C26H32Cl2N4NiO2 (P-1)
functional: r2SCAN+rVV10 shifted to the HSE06 gap
direct absorption onset at α = 1 μm⁻¹: 4.34 eV
theoretical absorption onset energy minus bandgap: 0.37 eV
direct absorption onset at α = 10 μm⁻¹: 5.10 eV
α at 589 nm (direct transitions only): 0.00 per μm
limiting efficiency of a 0.5-micrometre-thick solar cell based on the direct absorption spectrum: 0.0 %

monoclinic As5 Se1 Y6 (C2/m, no. 12)
functional: DFT-r2SCAN
yttrium 4d density of states at the Fermi energy per eV per yttrium atom: 0.27
arsenic 4s density of states at the Fermi energy per eV per arsenic atom: 0.001
arsenic 4p density of states at the Fermi energy per eV per arsenic atom: 0.052
selenium 4p density of states at the Fermi energy per eV per selenium atom: 0.037